Compound & Space group & Method & Vibrational free energy (50 K) [meV/atom] & Vibrational free energy (100 K) [meV/atom] & Vibrational free energy (200 K) [meV/atom] & Vibrational free energy (298 K) [meV/atom] & Vibrational free energy (600 K) [meV/atom] & Vibrational free energy (1000 K) [meV/atom] \\
\hline
In2AlAs3 (indium aluminum arsenide) & I-4m2, tetragonal & r²SCAN+rVV10 & 32 & 27 & 7 & -23 & -160 & -400 \\
TlYTe2 (thallium yttrium telluride) & R-3m, rhombohedral & r²SCAN+rVV10 & 15 & 5 & -28 & -74 & -258 & -563 \\
Ge1 N4 Sn1 Zn2 & Pmn2_1, orthorhombic & r²SCAN & 72 & 70 & 62 & 46 & -37 & -201 \\
iron(II) titanate (FeTiO3) & Cc, monoclinic & r²SCAN+U & 66 & 65 & 58 & 43 & -38 & -202 \\
norbergite-type Fe3BO6 & - & r²SCAN+U & 83 & 82 & 77 & 65 & -5 & -150 \\
Rb2KHoF6 (rubidium potassium holmium fluoride) & P2_1/c, monoclinic & r²SCAN & 32 & 27 & 5 & -28 & -170 & -418 \\
C6 Co1 N6 Na1 Rb2 & P2_1/c, monoclinic & r²SCAN & 93 & 90 & 75 & 53 & -51 & -239 \\
BaP2O6 & P212121 & r²SCAN & 92 & 90 & 80 & 64 & -17 & -176 \\